Calculated properties

* rhombohedral potassium hexachlorotantalate(V) in R-3, (11-20) facet: the study of adsorption in HSE06+D4 (starting from r2SCAN+rVV10's structures) energy of adsorption of CO from the D4-corrected HSE06 hybrid functional -0.17 eV